| formula | symmetry | case | theory | α²F-weighted log-average phonon energy from r2SCAN, including any correction for SOC [meV] | r2SCAN London penetration depth λ_L in the clean limit, including any SOC correction [nm] | r2SCAN superconducting coherence length in the clean limit, including any spin-orbit correction [nm] | relative spread of the superconducting gap over the Fermi surface (r2SCAN, with any SOC correction) [%] | λ × mean-squared phonon energy from r2SCAN (SOC correction included, if any) [meV²] |
|---|---|---|---|---|---|---|---|---|
| Nb2Mo2C3 | C2/m | spin-orbit: if heavy | DFT (r2SCAN) | 26.0 | 63 | 46 | 49 | 1074 |